Simulation summary

Pd2 Sn3 Y3 (Cmcm) | r2SCAN | energy above hull (E_hull): 7 meV atom⁻¹ | energy of cohesion: 4.74 eV atom⁻¹ | DOS(E_F): 0.31 per eV per atom | bare Sommerfeld coefficient: 5.84 mJ/(mol K²) | ρ: 7.37 g/cm3 | formation energy with SOC: -0.948 eV atom⁻¹
As3 Ru2 (C2/m) | r2SCAN | energy above hull (E_hull): 92 meV atom⁻¹ | energy of cohesion: 4.55 eV atom⁻¹ | DOS(E_F): 0.33 per eV per atom | bare Sommerfeld coefficient: 3.85 mJ/(mol K²) | ρ: 8.61 g/cm3
Pd3 Sr1 Zn9 (C2/m) | r2SCAN | energy above hull (E_hull): 56 meV atom⁻¹ | energy of cohesion: 2.46 eV atom⁻¹ | DOS(E_F): 0.37 per eV per atom | bare Sommerfeld coefficient: 11.2 mJ/(mol K²) | ρ: 7.87 g/cm3
Cu6 Ga1 Zn2 (C2/m) | r2SCAN | energy above hull (E_hull): 29 meV atom⁻¹ | energy of cohesion: 3.31 eV atom⁻¹ | DOS(E_F): 0.26 per eV per atom | bare Sommerfeld coefficient: 5.58 mJ/(mol K²) | ρ: 8.77 g/cm3